1. Sr3GeO5 [P4/ncc, no. 130], Ni_{Ge} center: r2SCAN with HSE06 band edges (remark: further charges may be stable) zero-phonon line energy E_ZPL for capture of a hole by the defect with charge -2 3.02 eV, relaxation energy for hole capture in charge state -2 1.10 eV, average phonon energy for hole capture in charge state -2 55 meV, lower limit on the Huang–Rhys factor for hole capture by a center of charge -2 20.1, classical barrier ΔEb for non-radiative hole capture in the -2 charge state 0.83 eV, emission maximum assuming radiative hole capture by a center of charge -2 1.91 eV
2. NaCaCrCl6 [P-31c, no. 163]: HSE06 calculated E_gap 4.1 eV
3. Mn3Pd7 [C2/m, no. 12]: r2SCAN C44 86.5 GPa, C55 38.7 GPa, C66 86.0 GPa, C15 20.9 GPa, C25 4.9 GPa, C35 -22.7 GPa
4. Sn8Bi [I4/mmm, no. 139]: r2SCAN maximum ρλ over the transport axes 8.72 ×10⁻¹⁶ Ω m²